Calculated properties

[dielectric-dependent PBE0] Ta0.5Ti0.5O1.64N0.41/GaN (remark: a learned potential made the glass): computed dielectric film band gap (E_g) = 3.689 eV